With PBE+D3(BJ), we obtain for HfTaSe4 (C2/m) a cell volume of 269.0 Å³ and a number of formula units Z of 2.

With SevenNet-l3i5 (machine-learned potential), we obtain for monoclinic Ga4AlAs4Sb (Cm) a cell volume of 499.3 Å³ and a number of formula units Z of 2.

Calculations on AlOF (Pnma) with r2SCAN yield a cell volume (36 atoms) of 370.4 Å³ and a volume per atom of 10.29 Å³.

Calculations on cubic Au4InSb (F-43m) with RPBE yield a cell volume of 526.8 Å³ and a number of atoms in the cell of 24.